Bi2BrNdO4 [P4/mmm, #123] by r²SCAN -> isochoric heat capacity C_V at T = 50 K 53.6 J/(mol K), isochoric heat capacity C_V at T = 100 K 98.4 J/(mol K), isochoric heat capacity C_V at T = 200 K 149.6 J/(mol K), isochoric heat capacity C_V at T = 298 K 172.8 J/(mol K), isochoric heat capacity C_V at T = 600 K 192.0 J/(mol K), isochoric heat capacity C_V at T = 1000 K 196.8 J/(mol K)